DFT results

Formula	Symmetry	Theory	Remark	Result
monoclinic Mn2Co8AlIn5	No. 10	r2SCAN	-	unit cell volume 221.5 Å³; number of formula units Z 1
pyrite-type MnTe2	-	HSE06+D3	D3 may have made this false	unit cell volume 316.9 Å³; number of formula units Z 4
hexagonal VNi3P3	No. 193	r2SCAN+rVV10	-	unit cell volume (Z = 2) 187.5 Å³
ScMnCo4	F-43m	GAM	-	unit cell volume (24 atoms) 324.3 Å³